* PdGeTeO<sub>6</sub> (P312): DFT-HSE06 volume of the conventional unit cell 102.8 Å³, number of atoms in the cell 9
* MnFeCo<sub>20</sub>Pd<sub>2</sub> (Amm2): SevenNet-0 (machine-learned potential) conventional cell volume 540.4 Å³, number of formula units Z 2